First-principles data

Task: estimate the r2SCAN meta-GGA result for NbNi4As2 in P42/mnm, no. 136.
Answer: unit cell volume 177.7 Å³ and number of formula units Z 2

Task: estimate the PET-OMat-S (machine-learned potential) result for Ca3Cd in Pm-3m, no. 221.
Answer: volume of the conventional unit cell (Z = 1) 137.2 Å³

Q: What does r2SCAN meta-GGA give for Y2Rh2Ga in C2/c?
A: The unit cell volume (20 atoms) is 399.4 Å³.

Task: estimate the PBE+D3(BJ) result for MgSnAs2 in R3m, no. 160.
Answer: cell volume V (hexagonal axes, 12 atoms) 328.3 Å³

Q: What does SevenNet-0+D3(BJ) (machine-learned potential) give for ZrSnS4 in P2/m, no. 10?
A: The volume of the conventional unit cell (Z = 1) is 131.0 Å³.

Q: What does r²SCAN+rVV10 give for CsYZnBr6 in P312, no. 149?
A: The conventional cell volume (Z = 1) is 339.8 Å³.

Task: estimate the HSE06 hybrid DFT result for CsTlSe in P4/nmm, no. 129.
Answer: volume of the unit cell (6 atoms) 236.9 Å³

Q: What does HSE06 hybrid DFT give for Zn3CdAs4O14 in P1, no. 1?
A: The cell volume V is 275.4 Å³ and the number of formula units Z is 1.

Q: What does r2SCAN meta-GGA give for potassium chlorosulfonate in Pnma, no. 62?
A: The unit cell volume (24 atoms) is 432.5 Å³ and the volume per atom is 18.02 Å³.

Task: estimate the r²SCAN+U+rVV10 result for InSn2VCl8 in P-1.
Answer: unit cell volume (12 atoms) 318.7 Å³

Task: estimate the r2SCAN meta-GGA result for LiMn3O6 in C2/m, no. 12.
Answer: cell volume V (20 atoms) 212.6 Å³ and volume per atom 10.63 Å³

Task: estimate the r2SCAN meta-GGA result for Ru3Ge in P4/mmm, no. 123.
Answer: unit cell volume 218.4 Å³, number of formula units Z 4 and volume per atom 13.65 Å³

Task: estimate the DFT-LDA result for Sc3TaO in Pm-3m, no. 221.
Answer: unit cell volume 80.81 Å³ and number of formula units Z 1

Q: What does rVV10 give for C6H3Cl3 in C2/c, no. 15?
A: The cell volume V (Z = 4) is 678.7 Å³.

Task: estimate the r2SCAN meta-GGA result for Cu3PSe3S in Pmn21, no. 31.
Answer: volume of the unit cell (Z = 2) 312.2 Å³ and volume per atom 19.51 Å³

Task: estimate the PET-OMAD-S (machine-learned potential) result for MgHg2Te3 in P3m1, no. 156.
Answer: unit cell volume 205.1 Å³, number of atoms in the cell 6 and volume per atom 34.18 Å³

Q: What does r²SCAN+rVV10 give for HfZrS2Se2 in P3m1, no. 156?
A: The volume of the conventional unit cell (6 atoms) is 144.0 Å³.

Q: What does DFT (PBEsol) give for BaAuSi2Ge in I4mm, no. 107?
A: The unit cell volume is 207.8 Å³ and the number of atoms in the cell is 10.

Task: estimate the r2SCAN meta-GGA result for Ir3PtAl4 in R-3m, no. 166.
Answer: unit cell volume (hexagonal axes, Z = 3) 328.8 Å³ and volume per atom 13.70 Å³

Task: estimate the DFT (PBE) result for Zn2SSe in P63mc, no. 186.
Answer: unit-cell volume 174.9 Å³ and number of formula units Z 2

Q: What does revTPSS give for RuOs3 in P63/mmc, no. 194?
A: The volume of the conventional unit cell is 110.0 Å³ and the number of formula units Z is 2.

Q: What does DFT (PBEsol) give for Ni3Rh in Pm-3m, no. 221?
A: The unit-cell volume is 45.22 Å³, the number of formula units Z is 1 and the volume per atom is 11.30 Å³.

Q: What does r²SCAN+rVV10 give for digallium triselenide in R-3m, no. 166?
A: The volume of the unit cell (hexagonal axes) is 326.1 Å³ and the number of formula units Z is 3.

Q: What does r2SCAN meta-GGA give for Mg2PdSn2 in I41/amd, no. 141?
A: The cell volume (20 atoms) is 429.0 Å³.

Q: What does PBE+D3 give for AgZn2InSe4 in Fmm2?
A: The unit cell volume is 807.6 Å³ and the number of atoms in the cell is 32.

Task: estimate the PBE+D3(BJ) result for Ga2TeSe in R3m.
Answer: cell volume (hexagonal axes) 326.5 Å³ and number of atoms in the cell 12

Q: What does SevenNet-0 (machine-learned potential) give for orthorhombic AGS?
A: The volume of the conventional unit cell is 355.8 Å³ and the number of atoms in the cell is 16.

Q: What does RPBE give for layered lithium cobaltate in R-3m, no. 166?
A: The cell volume V (hexagonal axes, Z = 3) is 101.8 Å³.

Q: What does r2SCAN meta-GGA give for NbV2 in P63/mmc?
A: The unit cell volume (Z = 4) is 180.9 Å³.

Q: What does HSE06 hybrid DFT give for L12 HfPt3 in Pm-3m?
A: The volume of the unit cell is 64.07 Å³, the number of atoms in the cell is 4 and the volume per atom is 16.02 Å³.

Task: estimate the r2SCAN meta-GGA result for AlHfTaO6 in P42nm, no. 102.
Answer: unit cell volume (Z = 2) 197.6 Å³

Task: estimate the MACE-MPA-0 (machine-learned potential) result for ZnPb3Se2Te2 in Cmmm, no. 65.
Answer: conventional cell volume 486.2 Å³ and number of atoms in the cell 16